First-principles data

- LiMoO$_2$(AsO$_4$) (No. 33): DFT-r2SCAN principal EFG component V$_{zz}$ at the Li site -0.071 ×10²¹ V/m², Li-site field-gradient asymmetry parameter 0.96, absolute value of eQV_zz/h at the lithium nucleus 0.068 MHz, frequency of the uppermost Li NQR line 0.039 MHz, principal EFG component V$_{zz}$ at the Mo site 11.2 ×10²¹ V/m², Mo-site field-gradient asymmetry parameter 0.66
- Y$_2$Ni$_6$SiB (No. 166): DFT-r2SCAN principal EFG component V$_{zz}$ at the Si site -4.14 ×10²¹ V/m², Si-site field-gradient asymmetry parameter 0.00, principal EFG component V$_{zz}$ at the B site 0.27 ×10²¹ V/m², B-site field-gradient asymmetry parameter 0.00, absolute value of eQV_zz/h at the boron nucleus 0.264 MHz, frequency of the uppermost B NQR line 0.132 MHz
- Sr$_{10}$Si$_6$F (No. 121): DFT-r2SCAN principal EFG component V$_{zz}$ at the F site 0.80 ×10²¹ V/m², F-site field-gradient asymmetry parameter 0.00
- Sr$_8$MgAg$_2$ (No. 12): DFT-r2SCAN principal EFG component V$_{zz}$ at the Mg site -0.91 ×10²¹ V/m², Mg-site field-gradient asymmetry parameter 0.36, absolute value of eQV_zz/h at the magnesium nucleus 4.37 MHz, frequency of the uppermost Mg NQR line 1.28 MHz, principal EFG component V$_{zz}$ at the Ag site -0.74 ×10²¹ V/m², Ag-site field-gradient asymmetry parameter 0.92